First-principles data

According to r2SCAN, BeNaP [P6_3/mmc] has a calculated density of 2.04 g cm⁻³, an energy relative to the most stable decomposition products of -111 meV per atom and a cohesive energy of the solid of 3.34 eV atom⁻¹.
According to r2SCAN, Am2Mn3Sb4S12 [C2/m] (remark: One compound that might be among its lowest competing phases, Am6Sb6S17 (structure by analogy, space group P2_12_12_1, with 116 atoms in its primitive cell), went uncalculated, so the energy above the hull may be too low) has an E_hull of 17 meV per atom.
At the rev-vdW-DF2 level, CdAgBi [P63mc] (remark: without LO-TO splitting) shows a maximum zone-center phonon frequency (no LO-TO splitting) of 115 cm⁻¹.
At the r²SCAN+rVV10 level, C13H10NO2P [C2] shows a mean Bader charge on carbon atoms of -0.02 e, a mean Bader charge on hydrogen atoms of 0.13 e, a mean Bader charge on phosphorus atoms of 3.38 e, a mean Bader charge on oxygen atoms of -1.37 e and a mean Bader charge on nitrogen atoms of -1.65 e.
At the HSE06 level, Rb2CaThTe4 [P2/m] shows a calculated smallest direct gap of 1.97 eV, a calculated energy gap including spin-orbit interaction of 1.72 eV and a calculated minimum vertical band gap in the presence of SOC of 1.72 eV.
According to HSE06, VBaTeO6 [P-31c] has an electronic contribution to the dielectric constant of 3.64, a n of 1.91, a n_max − n_min of 0.244, a sub-bandgap reflectance of 0.097 and an electronic polarisability of 15.0 Å³ per formula unit.
At the HSE06 level, a sulfur substitutional neighboring a nitrogen substitutional in diamond cubic Si [Fd-3m] (remark: shallow levels aren't counted) shows a max. stable charge state of 1 e and a lowest charge at which the defect is stable of 0 e.
At the r²SCAN+rVV10 level, Zn12Sn11.2In9.6Ga7.2O59.8 glass (remark: a learned potential made the glass; this method failed its lab check; its conductivities tend to be low) shows an Allen–Feldman thermal conductivity κAF at T = 600 K of 0.933 W/m·K.
At the r2SCAN level, the ordered Hg0.2Cd0.8Te (312) surface [I-4] shows a surface energy γ of 0.25 J/m2.
At the r2SCAN level, ZrPbO4 [I4_1md] shows a maximum thickness-shear electromechanical coupling coefficient k² of 0.1 %, a maximum e31,f of 0.16 C m⁻² and a maximum harvesting FOM (e31,f)²/(ε_0ε_r) of 0.12 GPa.
At the HSE06 level, the YTlTe2 (10-14) surface [R-3m] (Te-terminated, with TlY beneath, from the bulk band edges) shows a CBM depth below vacuum of 3.06 eV.
According to PBEsol, AuAg3 [Pmm2] has a D(E) averaged from about 0.2 eV below to about 0.2 eV above EF of 0.253 states/eV per atom, an avg. Fermi velocity vF of 11.36 10⁵ m/s, a direction-averaged Drude plasma frequency of 8.177 eV and a direction-averaged resistivity scaling figure of merit (ρ0λ) of 9.290 10⁻¹⁶ Ω m².
According to r2SCAN, Re2MgBa3O9 [P-3m1] has an electron effective mass m* of 1.40 m_0.
According to r2SCAN, MgTl2Li2F6 [R-3m] has an E_hull of 71 meV per atom, a cohesive energy of the solid of 4.13 eV atom⁻¹, a calculated density of 5.92 g cm⁻³ and a formation energy with SOC of -2.790 eV atom⁻¹.
According to r2SCAN, the CoN (111) surface [F-43m] has a surface energy γ of 1.40 J/m2.
At the r2SCAN level, Al3PAs2 [Imm2] (-1.5% (001) biaxial strain) shows a lowest zone-centre optic mode frequency (negative when imaginary) of 101.6 cm⁻¹, an average lattice thermal conductivity at 300 K of 58.00 W/m·K and an average κL at 300 K (isotopically pure) of 58.00 W/m·K.
According to r²SCAN+rVV10, P2Se [P2_1/m] has a calculated smallest direct gap of 0.58 eV.
At the r2SCAN level, Sr2PtZn3Ga4 [P-4m2] shows an a of 4.342 Å and a lattice parameter c of 10.63 Å.
According to HSE06, the GaCuBeSe3 (010) surface [Cm] (5.7 Å thick) has a surface energy γ of 0.41 J/m2.
According to HSE06, a neutral Se vacancy (site 3 of 3) in LaY4Se5 [R-3m] (30-atom cell) has a D(E) averaged from about 0.4 eV below to about 0.4 eV above EF of 0.447 states/eV per atom.
According to HSE06, TiZnCsCl6 [C2] has a calculated smallest direct gap of 2.84 eV.
According to r2SCAN, Er5Si3C [P6_3/mcm] has a nearest-neighbour Er–C distance of 2.43 Å and a nearest-neighbour Er–Si distance of 2.97 Å.
At the r²SCAN+rVV10 shifted to the HSE06 gap level, N2H7ZnPO4 [P2_1/c] shows a refractive index at 589 nm approximately along c* of 1.59, an index of refraction for b-polarized light (589 nm) of 1.59 and an index of refraction at 4° to the a-axis for a wavelength of 589 nm of 1.60.
According to LDA, magnesium substituting for palladium in Pd3V [Pm-3m] (1 out of 24) has a D(E) averaged from about 0.4 eV below to about 0.4 eV above EF of 1.028 states/eV per atom, a spin polarization around the Fermi energy of 78.41 % and a highest spin moment of any atom of 1.571 μB.
According to r²SCAN+D3(BJ), SiP [P-3m1] (-0.5% (0001) biaxial strain) has a strain along the (0001) plane normal of 0.425 %.
At the r2SCAN level, Ba3Ga3TaSi2O14 [P321] (at 300 K) shows a 100 × F_cubic/F_harmonic at classical thermal displacements of 15, a percentage share of four-phonon interactions in the scattering of heat-conducting phonons of 8 and a wave-like tunneling share of κL in percent of 13.
According to r2SCAN, inverse spinel Mg2SnO4 [Imma] (at 300 K) has a 50% thermal conductivity accumulation frequency at 100 nm grain size of 112 cm⁻¹ and a 90% thermal conductivity accumulation frequency at 100 nm grain size of 317 cm⁻¹.
At the HSE06 + spin-orbit coupling level, electrons in PdSr2O3 [Immm] shows a thermoelectric power (TEP) at 900 K with doping of 1e+18 per cubic centimetre of -708 μV K⁻¹, a thermoelectric power (TEP) at 900 K with doping of 1e+19 per cubic centimetre of -509 μV K⁻¹, a thermoelectric power (TEP) at 900 K with doping of 1e+20 per cubic centimetre of -311 μV K⁻¹ and a thermoelectric power (TEP) at 900 K with doping of 1e+21 per cubic centimetre of -118 μV K⁻¹.
At the r²SCAN+rVV10 level, C5H4 [P21/m] shows a calculated density of 1.89 g cm⁻³, an energy relative to the most stable decomposition products of 64 meV per atom and a cohesive energy of the solid of 5.40 eV atom⁻¹.
At the r2SCAN level, Ba3Zn2Ga3 [C2/m] shows a 400–700 nm absorption cross section per volume of a sphere in water in the small-particle limit of 26 μm²/μm³ and a 700–1350 nm absorption cross section per volume of a sphere in water in the small-particle limit of 6.3 μm²/μm³.
According to LAK, V2Ti2C3 [R3m] has a calculated energy gap of 0.00 eV.
According to r2SCAN, La2Ge2Si [C2/m] has a bulk modulus K of 70 GPa.